r2SCAN+U+rVV10 gives orthorhombic VRb2IBr5 [Imm2] a theoretical least direct gap of 0.45 eV and a theoretical band gap with spin-orbit coupling of 0.12 eV. r²SCAN gives Ta2Nb2Ru [I4/mmm] a field gradient Vzz (Nb) of 5.02 ×10²¹ V/m², a field gradient's asymmetry (Nb) of 0.00, a quadrupole coupling size (Nb) of 38.8 MHz, a highest NQR line (Nb) of 6.47 MHz, a field gradient Vzz (Ru) of -8.31 ×10²¹ V/m² and a field gradient's asymmetry (Ru) of 0.00. r2SCAN+rVV10 gives triclinic C8H32Mg2N2O24 [P-1] a mean Bader basin volume (N) of 13.8 Å³, a mean Bader basin volume (H) of 1.9 Å³, a mean Bader basin volume (Mg) of 4.6 Å³, a mean Bader basin volume (C) of 6.4 Å³ and a mean Bader basin volume (O) of 17.9 Å³. HSE06+D3 gives monoclinic C12H12Se4 [C2/m] (at p = 4.5 GPa) a theoretical smallest direct gap of 2.097 eV. DD-r2SCANH with spin-orbit coupling predicts that tetragonal lanthanum oxytelluride (La2O2Te) [I4/mmm] has an excess of the least direct gap over the band gap by DD-r2SCANH of 0.18 eV. r2SCAN+SOC predicts that holes in MgAl2Se4 [I-4] has a highest power factor over relaxation time (300 K) of 20 ×10¹⁰ W/(m K² s), a highest power factor over relaxation time (600 K) of 33 ×10¹⁰ W/(m K² s) and a highest power factor over relaxation time (900 K) of 38 ×10¹⁰ W/(m K² s). PBEsol+DMFT predicts that tetragonal Ni9Fe2Si [P4/mmm] has a largest lasting moment of a d shell in the paramagnet of 2.528 μB and a largest instantaneous moment of a d shell of 2.751 μB. HSE06 predicts that the Cl_{Br}^0 defect in monoclinic WTl2Cl4Br2 [C2/m] (36-site supercell) (remark: doubtful: the cells may be in different spin or electronic states, so their differences needn't come from the stated change) has a density of states within about 0.4 eV of the Fermi level of 0.252 states/eV per atom. r²SCAN gives Ga7AlAs8 [F-43m] (remark: signs depend on the cell's orientation) an ions' part of the Pockels coefficient (r41) of -0.93 pm/V. r²SCAN gives orthorhombic SnGa2Au4 [Cmmm] an electrons per atom (filled shells, Au 5d) of 9.6, a band centre from the Fermi level (filled shells, Au 5d) of -4.83 eV, an electrons per atom (filled shells, Ga 4s) of 1.4, a band centre from the Fermi level (filled shells, Ga 4s) of -6.49 eV, an electrons per atom (filled shells, Ga 4p) of 2.1 and a band centre from the Fermi level (filled shells, Ga 4p) of -4.22 eV. r²SCAN predicts that the (102) surface of Zn2AuInTe4 [I-42m] has a surface ionization energy of 5.2 eV. r2SCAN+rVV10 predicts that orthorhombic Ag3Sn(001) on hexagonal BaAg5(10-10) has a work of separation of 1.75 J/m², a shortest distance across of 2.80 Å and a contact potential of 0.337 eV. r²SCAN predicts that monoclinic BiInPd4 [C2/m] has an interband ε2 (0.5 eV) of 64, an interband ε2 (0.75 eV) of 47, an interband ε2 (1 eV) of 36, an interband ε2 (1.25 eV) of 30, an interband ε2 (1.5 eV) of 25 and an interband ε2 (2 eV) of 15. r²SCAN predicts that monoclinic tricalcium tungstate (Ca3WO6) [C2/m] has an elastic constant (C44) of 88.6 GPa, an elastic constant (C55) of 64.8 GPa, an elastic constant (C66) of 24.3 GPa, an elastic constant (C15) of -1.8 GPa, an elastic constant (C25) of -11.0 GPa and an elastic constant (C35) of -29.4 GPa. r2SCAN+rVV10 with HSE06 band edges predicts that trigonal Pd3P2S8(0001) on a rhombohedral Bi2Se3(0001) substrate has a valence offset (film less substrate) of -1.26 eV. r²SCAN predicts that tetragonal Pt6RhSc [P4/mmm] has an energy of formation of -0.5 eV/atom. HSE06 predicts that PrTaO4 [P21/c] (remark: 4f levels left out) has a theoretical band gap of 5.2 eV. r2SCAN+rVV10 gives Fm-3m NaF(100) on P-1 HfZrO4(001) [baddeleyite (001)], fit 2 a work of separation of 0.768 J/m², a shortest distance across of 2.03 Å and an interface dipole of -2.05 eV. HSE06 predicts that triclinic ZrCrO4 [P1] has a sizes of the largest moments within atomic spheres (Cr) of 1.65 μB. r2SCAN with HSE06 band edges predicts that the V_{Se} defect in monoclinic TiCu2Se3 [C2/m] (4i site, fractional coordinates 0.42, 0, 0.64, growth regime where this defect forms most readily) has a formation energy with Fermi level at valence band top (charge +2) of 1.35 eV, a formation energy with Fermi level at valence band top (charge +1) of 1.75 eV, a formation energy with Fermi level at valence band top (charge 0) of 2.40 eV and a formation energy with Fermi level at valence band top (charge -1) of 3.16 eV. OFR2 gives ScNi4Li [F-43m] a density of states within about 0.2 eV of the Fermi level of 0.895 states/eV per atom. r²SCAN gives trigonal Al2Pt3Ti [P-3m1] a nearest neighbours (Pt–Al) of 2.49 Å and a nearest neighbours (Ti–Pt) of 2.64 Å. PBEsol gives monoclinic Nb2Ti2CN3 [C2/m] a density of states within about 0.2 eV of the Fermi level of 0.362 states/eV per atom, a shear modulus (Hill average) of 180.2 GPa, a Young's modulus (Hill average) of 449.6 GPa, a Poisson's ratio (Hill average) of 0.247, a longitudinal speed of sound in a polycrystal of 8.817 km/s and a transverse speed of sound in a polycrystal of 5.109 km/s. r2SCAN+rVV10 gives orthorhombic Cu2Tl2SiTe4 [Ibam] an energy of formation of -0.2 eV/atom.